{"formula": "half-Heusler titanium nickel stannide", "xc": "r2SCAN+SOC", "remark": "The undoped crystal's own electrons and holes change the coefficient by 10 μV/K or more up to 10¹⁹ per cm³ at 600 K and up to 10²⁰ at 900 K, and the second set's often at heavier doping and lower temperature too. Those values, of which some even have their sign reversed, hang on the gap, and on giving electrons and holes the same relaxation time. HSE06 gives these bands a gap of 0.60 eV", "Seebeck coefficient at zero doping and T = 300 K [μV K⁻¹]": -215, "Seebeck coefficient at zero doping and T = 600 K [μV K⁻¹]": -95, "Seebeck coefficient at zero doping and T = 900 K [μV K⁻¹]": -58}
{"formula": "α-silver antimony disulfide", "sg": "C2/c", "xc": "r2SCAN+SOC", "intrinsic thermopower along the third most conductive direction at 900 K [μV K⁻¹]": 323}
{"formula": "La3Ge3Cl2", "sg": "C2/m", "xc": "r2SCAN+SOC", "remark": "The undoped crystal's own electrons and holes change the coefficient by 10 μV/K or more up to 10²¹ per cm³ at 300 K, up to 10²¹ at 600 K and up to 10²¹ at 900 K, and the second set's often at heavier doping and lower temperature too. Those values, of which some even have their sign reversed, hang on the overlap, and on giving electrons and holes the same relaxation time. r2SCAN can close a real gap. HSE06 gives these bands no gap", "Seebeck coefficient along the most conductive principal axis at 300 K without doping [μV K⁻¹]": -15, "Seebeck coefficient along the most conductive principal axis at 600 K without doping [μV K⁻¹]": -25, "Seebeck coefficient along the most conductive principal axis at 900 K without doping [μV K⁻¹]": -35, "S (undoped, second-best conducting axis, 300 K) [μV K⁻¹]": 9, "S (undoped, second-best conducting axis, 600 K) [μV K⁻¹]": -2, "S (undoped, second-best conducting axis, 900 K) [μV K⁻¹]": -22}
{"formula": "ordered Mg0.5Hg0.5Se", "sg": "Cm", "xc": "HSE06+SOC", "Seebeck coefficient along the most conductive principal axis at 900 K without doping [μV K⁻¹]": -463, "S (undoped, second-best conducting axis, 900 K) [μV K⁻¹]": -692, "intrinsic thermopower along the third most conductive direction at 900 K [μV K⁻¹]": -678}
{"formula": "InP5", "sg": "Pmc21", "xc": "HSE06+SOC", "intrinsic Seebeck coefficient along the a axis at 600 K [μV K⁻¹]": 262, "intrinsic Seebeck coefficient along the a axis at 900 K [μV K⁻¹]": 209, "Seebeck tensor component Sbb at 600 K without doping [μV K⁻¹]": -392, "Seebeck tensor component Sbb at 900 K without doping [μV K⁻¹]": -163, "thermoelectric power of the undoped crystal parallel to the c axis at 600 K [μV K⁻¹]": -33, "thermoelectric power of the undoped crystal parallel to the c axis at 900 K [μV K⁻¹]": -19}
{"formula": "PdSnS", "sg": "Pca21", "xc": "HSE06+SOC", "thermoelectric power of the undoped crystal parallel to the c axis at 300 K [μV K⁻¹]": -412, "thermoelectric power of the undoped crystal parallel to the c axis at 600 K [μV K⁻¹]": -229, "thermoelectric power of the undoped crystal parallel to the c axis at 900 K [μV K⁻¹]": -169}
{"formula": "MoN2", "sg": "P-6m2", "xc": "r2SCAN+SOC", "remark": "The undoped crystal's own electrons and holes change the coefficient by 10 μV/K or more up to 10¹⁸ per cm³ at 900 K, and the second set's often at heavier doping and lower temperature too. Those values hang on the gap, and on giving electrons and holes the same relaxation time. r2SCAN usually makes a gap too narrow. HSE06 gives these bands a gap of 1.17 eV", "intrinsic Seebeck coefficient along the a axis at 600 K [μV K⁻¹]": 25, "intrinsic Seebeck coefficient along the a axis at 900 K [μV K⁻¹]": 36, "thermoelectric power of the undoped crystal parallel to the c axis at 600 K [μV K⁻¹]": 509, "thermoelectric power of the undoped crystal parallel to the c axis at 900 K [μV K⁻¹]": 323}
{"formula": "La3SbN2", "sg": "Pmmn", "xc": "r2SCAN+SOC", "remark": "The undoped crystal's own electrons and holes change the coefficient by 10 μV/K or more up to 10¹⁸ per cm³ at 300 K, up to 10¹⁹ at 600 K and up to 10²⁰ at 900 K, and the second set's often at heavier doping and lower temperature too. Those values hang on the gap, and on giving electrons and holes the same relaxation time. r2SCAN usually makes a gap too narrow. HSE06 gives these bands a gap of 0.25 eV", "thermoelectric power of the undoped crystal parallel to the c axis at 300 K [μV K⁻¹]": -94, "thermoelectric power of the undoped crystal parallel to the c axis at 600 K [μV K⁻¹]": -59, "thermoelectric power of the undoped crystal parallel to the c axis at 900 K [μV K⁻¹]": -58}
{"formula": "Zn2VN3", "sg": "Cmc21", "xc": "r2SCAN+SOC", "Seebeck coefficient at zero doping and T = 900 K [μV K⁻¹]": -150}
{"formula": "Cu2CdGeSe2S2", "sg": "C2", "xc": "r2SCAN+SOC", "remark": "The undoped crystal's own electrons and holes change the coefficient by 10 μV/K or more up to 10¹⁸ per cm³ at 600 K and up to 10¹⁹ at 900 K, and the second set's often at heavier doping and lower temperature too. Those values, of which some even have their sign reversed, hang on the gap, and on giving electrons and holes the same relaxation time. r2SCAN usually makes a gap too narrow. HSE06 gives these bands a gap of 1.18 eV", "Seebeck coefficient at zero doping and T = 300 K [μV K⁻¹]": -540, "Seebeck coefficient at zero doping and T = 600 K [μV K⁻¹]": -250, "Seebeck coefficient at zero doping and T = 900 K [μV K⁻¹]": -160}
{"formula": "Cu3AsSe3S", "sg": "Cm", "xc": "r2SCAN+SOC", "remark": "The undoped crystal's own electrons and holes change the coefficient by 10 μV/K or more up to 10²¹ per cm³ at 300 K, up to 10²¹ at 600 K and up to 10²¹ at 900 K, and the second set's often at heavier doping and lower temperature too. Those values hang on the overlap, and on giving electrons and holes the same relaxation time. r2SCAN can close a real gap. HSE06 gives these bands no gap", "Seebeck coefficient along the most conductive principal axis at 300 K without doping [μV K⁻¹]": 21, "Seebeck coefficient along the most conductive principal axis at 600 K without doping [μV K⁻¹]": 32, "Seebeck coefficient along the most conductive principal axis at 900 K without doping [μV K⁻¹]": 37, "S (undoped, second-best conducting axis, 300 K) [μV K⁻¹]": 16, "S (undoped, second-best conducting axis, 600 K) [μV K⁻¹]": 21, "S (undoped, second-best conducting axis, 900 K) [μV K⁻¹]": 25}
{"formula": "CrB-type niobium monoboride", "sg": "Cmcm", "xc": "HSE06+SOC", "intrinsic Seebeck coefficient along the a axis at 300 K [μV K⁻¹]": -9, "intrinsic Seebeck coefficient along the a axis at 600 K [μV K⁻¹]": -17, "intrinsic Seebeck coefficient along the a axis at 900 K [μV K⁻¹]": -24, "Seebeck tensor component Sbb at 300 K without doping [μV K⁻¹]": -14, "Seebeck tensor component Sbb at 600 K without doping [μV K⁻¹]": -27, "Seebeck tensor component Sbb at 900 K without doping [μV K⁻¹]": -37}
{"formula": "Rb2LiAlBi2", "sg": "Ibam", "xc": "HSE06+SOC", "thermoelectric power of the undoped crystal parallel to the c axis at 300 K [μV K⁻¹]": -376, "thermoelectric power of the undoped crystal parallel to the c axis at 600 K [μV K⁻¹]": -133}
{"formula": "Hg3AsS4Cl", "sg": "P63mc", "xc": "r2SCAN+SOC", "intrinsic Seebeck coefficient along the a axis at 900 K [μV K⁻¹]": -968}
{"formula": "hexagonal BaTiS3", "sg": "P63/mmc", "xc": "r2SCAN+SOC", "remark": "The undoped crystal's own electrons and holes change the coefficient by 10 μV/K or more up to 10²⁰ per cm³ at 300 K, up to 10²⁰ at 600 K and up to 10²¹ at 900 K, and the second set's often at heavier doping and lower temperature too. Those values, of which some even have their sign reversed, hang on the overlap, and on giving electrons and holes the same relaxation time. r2SCAN can close a real gap. HSE06 gives these bands a gap of 0.17 eV", "Seebeck coefficient at zero doping and T = 300 K [μV K⁻¹]": -3, "Seebeck coefficient at zero doping and T = 600 K [μV K⁻¹]": -12, "Seebeck coefficient at zero doping and T = 900 K [μV K⁻¹]": -2}
{"formula": "monoclinic cobalt diantimonide", "sg": "P21/c", "xc": "r2SCAN+SOC", "remark": "The undoped crystal's own electrons and holes change the coefficient by 10 μV/K or more up to 10²⁰ per cm³ at 300 K, up to 10²⁰ at 600 K and up to 10²¹ at 900 K, and the second set's often at heavier doping and lower temperature too. Those values, of which some even have their sign reversed, hang on the overlap, and on giving electrons and holes the same relaxation time. HSE06 gives these bands no gap", "Seebeck coefficient along the most conductive principal axis at 300 K without doping [μV K⁻¹]": -12, "Seebeck coefficient along the most conductive principal axis at 600 K without doping [μV K⁻¹]": -25, "Seebeck coefficient along the most conductive principal axis at 900 K without doping [μV K⁻¹]": -47, "S (undoped, second-best conducting axis, 300 K) [μV K⁻¹]": -14, "S (undoped, second-best conducting axis, 600 K) [μV K⁻¹]": -14, "S (undoped, second-best conducting axis, 900 K) [μV K⁻¹]": -4}
{"formula": "Bi3AsSe3", "sg": "P21/m", "xc": "HSE06+SOC", "Seebeck coefficient at zero doping and T = 300 K [μV K⁻¹]": -22, "Seebeck coefficient at zero doping and T = 600 K [μV K⁻¹]": -29, "Seebeck coefficient at zero doping and T = 900 K [μV K⁻¹]": -50}
{"formula": "Au7P10I", "sg": "P-31m", "xc": "r2SCAN+SOC", "remark": "The undoped crystal's own electrons and holes change the coefficient by 10 μV/K or more up to 10¹⁸ per cm³ at 600 K and up to 10¹⁹ at 900 K, and the second set's often at heavier doping and lower temperature too. Those values, of which some even have their sign reversed, hang on the gap, and on giving electrons and holes the same relaxation time. r2SCAN usually makes a gap too narrow. HSE06 gives these bands a gap of 0.83 eV", "intrinsic Seebeck coefficient along the a axis at 300 K [μV K⁻¹]": 170, "intrinsic Seebeck coefficient along the a axis at 600 K [μV K⁻¹]": 26, "intrinsic Seebeck coefficient along the a axis at 900 K [μV K⁻¹]": -46, "thermoelectric power of the undoped crystal parallel to the c axis at 300 K [μV K⁻¹]": -922, "thermoelectric power of the undoped crystal parallel to the c axis at 600 K [μV K⁻¹]": -508, "thermoelectric power of the undoped crystal parallel to the c axis at 900 K [μV K⁻¹]": -376}
{"formula": "ordered GeSe0.2S0.8", "sg": "C2/m", "xc": "r2SCAN+SOC", "remark": "The undoped crystal's own electrons and holes change the coefficient by 10 μV/K or more up to 10¹⁸ per cm³ at 300 K, up to 10¹⁹ at 600 K and up to 10¹⁹ at 900 K, and the second set's often at heavier doping and lower temperature too. Those values hang on the gap, and on giving electrons and holes the same relaxation time. r2SCAN usually makes a gap too narrow. HSE06 gives these bands a gap of 0.14 eV", "Seebeck coefficient along the most conductive principal axis at 300 K without doping [μV K⁻¹]": 42, "Seebeck coefficient along the most conductive principal axis at 600 K without doping [μV K⁻¹]": 40, "Seebeck coefficient along the most conductive principal axis at 900 K without doping [μV K⁻¹]": 40, "S (undoped, second-best conducting axis, 300 K) [μV K⁻¹]": 45, "S (undoped, second-best conducting axis, 600 K) [μV K⁻¹]": 42, "S (undoped, second-best conducting axis, 900 K) [μV K⁻¹]": 39}
{"formula": "ordered Cd0.5Zn0.5SnAs2", "sg": "I-4", "xc": "r2SCAN+SOC", "remark": "The undoped crystal's own electrons and holes change the coefficient by 10 μV/K or more up to 10¹⁸ per cm³ at 300 K, up to 10¹⁹ at 600 K and up to 10²⁰ at 900 K, and the second set's often at heavier doping and lower temperature too. Those values, of which some even have their sign reversed, hang on the gap, and on giving electrons and holes the same relaxation time. r2SCAN usually makes a gap too narrow. HSE06 gives these bands a gap of 0.45 eV", "Seebeck coefficient at zero doping and T = 300 K [μV K⁻¹]": -113, "Seebeck coefficient at zero doping and T = 600 K [μV K⁻¹]": -82, "Seebeck coefficient at zero doping and T = 900 K [μV K⁻¹]": -69}
{"formula": "Cu2HgGeSeS3", "sg": "Cm", "xc": "HSE06+SOC", "Seebeck coefficient along the most conductive principal axis at 600 K without doping [μV K⁻¹]": -414, "Seebeck coefficient along the most conductive principal axis at 900 K without doping [μV K⁻¹]": -300, "S (undoped, second-best conducting axis, 600 K) [μV K⁻¹]": -478, "S (undoped, second-best conducting axis, 900 K) [μV K⁻¹]": -309, "intrinsic thermopower along the third most conductive direction at 600 K [μV K⁻¹]": -607, "intrinsic thermopower along the third most conductive direction at 900 K [μV K⁻¹]": -379}
{"formula": "Sr6Te3SeS2", "sg": "C2/m", "xc": "r2SCAN+SOC", "Seebeck coefficient at zero doping and T = 900 K [μV K⁻¹]": -440}
{"formula": "ordered Hf0.5Ti0.5S2", "sg": "C2/m", "xc": "r2SCAN+SOC", "remark": "The undoped crystal's own electrons and holes change the coefficient by 10 μV/K or more up to 10¹⁸ per cm³ at 600 K and up to 10¹⁹ at 900 K, and the second set's often at heavier doping and lower temperature too. Those values hang on the gap, and on giving electrons and holes the same relaxation time. r2SCAN usually makes a gap too narrow. HSE06 gives these bands a gap of 1.09 eV", "intrinsic thermopower along the third most conductive direction at 300 K [μV K⁻¹]": -56, "intrinsic thermopower along the third most conductive direction at 600 K [μV K⁻¹]": 14, "intrinsic thermopower along the third most conductive direction at 900 K [μV K⁻¹]": 60}
{"formula": "AgHg2AlSe4", "sg": "I-42m", "xc": "r2SCAN+SOC", "remark": "The undoped crystal's own electrons and holes change the coefficient by 10 μV/K or more up to 10¹⁹ per cm³ at 600 K and up to 10²⁰ at 900 K, and the second set's often at heavier doping and lower temperature too. Those values, of which some even have their sign reversed, hang on the gap, and on giving electrons and holes the same relaxation time. r2SCAN usually makes a gap too narrow. HSE06 gives these bands a gap of 0.93 eV", "intrinsic Seebeck coefficient along the a axis at 300 K [μV K⁻¹]": -565, "intrinsic Seebeck coefficient along the a axis at 600 K [μV K⁻¹]": -265, "intrinsic Seebeck coefficient along the a axis at 900 K [μV K⁻¹]": -176, "thermoelectric power of the undoped crystal parallel to the c axis at 300 K [μV K⁻¹]": -538, "thermoelectric power of the undoped crystal parallel to the c axis at 600 K [μV K⁻¹]": -255, "thermoelectric power of the undoped crystal parallel to the c axis at 900 K [μV K⁻¹]": -170}